Simulation summary

We ran HSE06 on LiGaSi2N4 in Pc and found that its volume of the conventional unit cell (Z = 2) is 158.2 Å³.
When IrSn4 in P4/nbm is calculated with LAK, the volume of the conventional unit cell is 243.8 Å³ and the number of atoms in the cell is 10.
We ran PET-OMat-S (machine-learned potential) on HfMn2Al5 in I4/mmm and found that its volume of the conventional unit cell (Z = 2) is 242.9 Å³.
We ran PBEsol on InB2N2P in Cm and found that its volume of the conventional unit cell is 359.7 Å³ and its number of atoms in the cell is 24.
We ran MACE-MPA-0 (machine-learned potential) on YGe2 in Cmcm and found that its volume of the conventional unit cell is 261.0 Å³ and its number of formula units Z is 4.
We ran PBEsol on CdGd3O in R-3m and found that its volume of the conventional unit cell (hexagonal axes, 15 atoms) is 326.2 Å³.
We ran r²SCAN+D3(BJ) on demicheleite-(Br) (bismuth sulfobromide) and found that its volume of the conventional unit cell (Z = 4) is 329.5 Å³ and its volume per atom is 27.46 Å³.
We ran SevenNet-0 (machine-learned potential) on NbZn2Co in P4/mmm and found that its volume of the conventional unit cell (4 atoms) is 57.90 Å³ and its volume per atom is 14.48 Å³.